Simulation summary

[PET-MAD, harmonic, at constant volume, on a structure that the potential relaxed and DFT didn't] InZr₃N₅ (Cmcm): harmonic heat capacity at 298 K by a learned potential = 173.7 J/(mol K)
[PET-MAD, harmonic, at constant volume, on a structure that the potential relaxed and DFT didn't] GeNbO4 (Cc): harmonic heat capacity at 298 K by a learned potential = 113.4 J/(mol K)
[a learned potential, harmonic, at constant volume, without any electrons' part, on a structure that the potential relaxed and DFT didn't] Y3BiSe2 (P-3m1): harmonic heat capacity at 298 K by a learned potential = 144.0 J/(mol K)
[a learned potential, harmonic, at constant volume, without any electrons' part, on a structure that the potential relaxed and DFT didn't] ordered BaHf₀.₈₇₅Ti₀.₁₂₅O₃ (R-3m): harmonic heat capacity at 298 K by a learned potential = 103.0 J/(mol K)
[a learned potential, harmonic, at constant volume, on a structure that the potential relaxed and DFT didn't] Ruddlesden-Popper Sr2TiO4 (I4/mmm): harmonic heat capacity at 298 K by a learned potential = 142.1 J/(mol K) [experimental value: heat capacity 34.34 cal/(mol K) (298 K)]
[a learned potential, harmonic, at constant volume, on a structure that the potential relaxed and DFT didn't] NiAl8Ge (Pmmm): harmonic heat capacity at 298 K by a learned potential = 228 J/(mol K)
[a learned potential, harmonic, at constant volume, without any electrons' part, on a structure that the potential relaxed and DFT didn't] Y₂Au₆Si₃ (P-62m): harmonic heat capacity at 298 K by a learned potential = 256 J/(mol K)
[PET-MAD, harmonic, at constant volume, on a structure that the potential relaxed and DFT didn't] LuGa₃O₆ (P2/m): harmonic heat capacity at 298 K by a learned potential = 190 J/(mol K)
[a learned potential, harmonic, at constant volume, without any electrons' part, on a structure that the potential relaxed and DFT didn't] chalcopyrite lithium indium telluride (LiInTe2): harmonic heat capacity at 298 K by a learned potential = 93.2 J/(mol K)
[PET-MAD, harmonic, at constant volume, on a structure that the potential relaxed and DFT didn't] LaSc₂NbS₆ (Cmcm): harmonic heat capacity at 298 K by a learned potential = 224 J/(mol K)
[a learned potential, harmonic, at constant volume, without any electrons' part, on a structure that the potential relaxed and DFT didn't] Mo2Si (I4/mcm): harmonic heat capacity at 298 K by a learned potential = 65.4 J/(mol K)
[a learned potential, harmonic, at constant volume, without any electrons' part, on a structure that the potential relaxed and DFT didn't] La4Ti2SnO12 (R-3): harmonic heat capacity at 298 K by a learned potential = 372 J/(mol K)